Computed values

## TaRu5Si4 (P4/mmm)
PET-MAD-S 1.6 (machine-learned potential) results
softest optical mode frequency at q = 0 (negative if unstable): 55.83 cm-1

## C9H6FeO8 (P-1)
HSE06+D3(BJ) results
softest optical mode frequency at q = 0 (negative if unstable): 35.54 cm-1

## lithium niobate-type zinc metagermanate, -1% uniaxial strain parallel to [11-20]
r2SCAN meta-GGA results
softest optical mode frequency at q = 0 (negative if unstable): 126.9 cm-1
average ε∞: 4.274
orientationally averaged refractive index in the long-wavelength limit: 2.067

## YNi2Ge (P63/mmc)
PET-OMat-S (machine-learned potential) results
softest optical mode frequency at q = 0 (negative if unstable): 85.75 cm-1

## C46H26Br6N8O12 (P-1)
rVV10 results
softest optical mode frequency at q = 0 (negative if unstable): 21.30 cm-1

## NbPt2 (Fd-3m)
PET-OMat-S (machine-learned potential) results
softest optical mode frequency at q = 0 (negative if unstable): -77.00 cm-1

## TiSe (titanium(II) selenide) (P63/mmc)
DFT (PBEsol) results
softest optical mode frequency at q = 0 (negative if unstable): 175.1 cm-1

## BaB2HfO6 (R-3), uniaxial ε_[11-20] = +2%, ε⊥ = 0
HSE06 hybrid DFT results
softest optical mode frequency at q = 0 (negative if unstable): 71.79 cm-1